Simulation summary

Cs2CuF6 (I4/mmm) by r²SCAN (remark: the magnetic order is undecided) -> net magnetization 0.11 μB/atom
CaGeIr2Ti (I-4m2) by DFT-LDA -> formation energy -0.69 eV per atom
Cr2MoO9Sr3 (P-3m1) by r²SCAN+U -> modulus of the molybdenum nuclear quadrupole coupling e²Qq/h 0.0075 MHz, highest-frequency Mo NQR line 0.0023 MHz
Au2Sc3Zn (P4/mmm) by r²SCAN -> volume-normalized absorption cross section of a small nanosphere in water (400–700 nm) 23 μm²/μm³, volume-normalized absorption cross section of a small nanosphere in water (700–1350 nm) 9.1 μm²/μm³
apatite-type Ba5FMn3O12, (0001) face, terminated by half a layer of Ba over 3 O by r²SCAN+U -> Δz of surface Ba (positive away from the slab center) -0.20 Å
melt-quenched amorphous tin tungsten zinc oxide (Sn0.73W0.14Zn0.13O2.01) by r²SCAN+rVV10 (remark: a learned potential made the glass) -> mass density (ρ) 6.467 g/cm3, modulus of elasticity in tension 105.045 GPa, mean cation coordination number 5.540, mean bond length ⟨d⟩ 2.028 Å, energy of formation -1.800 eV per atom
I2Se2Zr (C2/m), +2% biaxial strain in the (001) plane, other dimensions held by GW (G0W0@r²SCAN) -> calculated VBM–CBM gap 2.37 eV
hexagonal GaO3Y (P6_3cm), Ba on the Y site (site 1 of 2), 1 in 6 by WC -> net spin magnetisation per cell 1 Bohr magnetons, largest atomic spin magnetic moment 0.228 Bohr magnetons
BaH2PbPt (P6_3/mmc) by HSE -> maximum magnitude of the atomic-sphere moment μ(Pb) 0.11 Bohr magnetons
Al4Ge2Mn3 (Fdd2) by r²SCAN -> net magnetization 0.00 μB/atom
face-centered cubic Rh(111)/orthorhombic YAlO3(110) stack, coincidence cell 3 by r²SCAN+rVV10 (remark: this method failed a lab check: work of separation) -> W_sep 1.24 J m-2
Hf3Ni4Si2 (P-62m) by r²SCAN -> average interband contribution to Im(ε) in the 800–2500 nm range 25
BaAg2ThBr8 (P-1) by r²SCAN+rVV10 -> EFG tensor eigenvalue Vzz for Th 16.3 ×10²¹ V/m², asymmetry parameter of the electric field gradient at Th 0.97, modulus of the thorium nuclear quadrupole coupling e²Qq/h 1227 MHz, highest-frequency Th NQR line 326 MHz
MgGa2TeO6 (C2/c), holes by HSE06 + SOC -> peak relaxation-time-normalized power factor at 300 K 18 ×10¹⁰ W/(m K² s), peak relaxation-time-normalized power factor at 600 K 24 ×10¹⁰ W/(m K² s), peak relaxation-time-normalized power factor at 900 K 24 ×10¹⁰ W/(m K² s)
1L Bi2Se3/W(110) interface by r²SCAN+rVV10 (remark: the sheet didn't stay whole) -> unrelaxed separation energy per unit area 4.842 J m-2, monolayer–substrate separation 1.925 Å, WF of the contact 4.999 eV, ΔE_vac on adding the sheet 0.107 eV
BrCs2I3Mg (Immm) by r²SCAN+rVV10 -> me* (DOS) 0.49 mₑ, effective density of states in the conduction band at 300 K 8.5e+18 per cm³, splitting between the lowest and second-lowest conduction bands 1.29 eV, effective mass of holes 4.8 mₑ, mdh* 8.0 mₑ, VB effective density of states at 300 K 5.6e+20 per cm³
Sr2MnPt4Si3 (P-4m2) by r²SCAN -> ρλ along the worst axis 110 ×10⁻¹⁶ Ω m²
CuInZrSeS2 (Cmcm) by r²SCAN -> me* (DOS) 1.7 mₑ, effective density of states in the conduction band at 300 K 5.7e+19 per cm³, splitting between the lowest and second-lowest conduction bands 0.00 eV, effective mass of holes 0.84 mₑ, mdh* 1.7 mₑ, VB effective density of states at 300 K 5.5e+19 per cm³
N4NbScTi2 (P2/m) by r²SCAN -> modulus of the niobium nuclear quadrupole coupling e²Qq/h 11.8 MHz, highest-frequency Nb NQR line 1.83 MHz
BiO12Tm6 (R-3) by r²SCAN (remark: 4f levels left out) -> Fermi-level density of states g(EF) in the presence of SOC 0.42 per eV per atom
Cu3Ga4InY2 (P-4m2) by r²SCAN -> plasma frequency ωp 5.17 eV, root-mean-square Fermi velocity 7.52 ×10⁵ m/s, ρλ 14.5 ×10⁻¹⁶ Ω m², lowest free-carrier plasma energy 4.27 eV, maximum plasma energy ħω_p 5.57 eV, ρλ product along the best axis 12.6 ×10⁻¹⁶ Ω m²
PdRuY4 (C2/c) by r²SCAN -> EFG tensor eigenvalue Vzz for Ru 14.3 ×10²¹ V/m², asymmetry parameter of the electric field gradient at Ru 0.62, modulus of the ruthenium nuclear quadrupole coupling e²Qq/h 159 MHz, highest-frequency Ru NQR line 44.8 MHz, EFG tensor eigenvalue Vzz for Pd -8.18 ×10²¹ V/m², asymmetry parameter of the electric field gradient at Pd 0.45
Cr2Na2S6U (C2/m) by r²SCAN -> hole effective mass mh* at 3° from [100] 1.6 mₑ, b-axis hole mass mh,b 11 mₑ, hole effective mass at 3° from the c* axis 11 mₑ
Tm3Pt4 (R-3) by r²SCAN -> bare conduction-electron plasma energy Ep 3.11 eV, lowest unscreened intraband plasma energy over electric-field directions 3.01 eV, lowest plasmon excitation energy 13.21 eV, plasmonic FOM (−Re ε/Im ε) at 633 nm 0.10, total solar absorptance of an opaque surface 40 %, visible light transmission (VLT) through a 10 nm film 24 %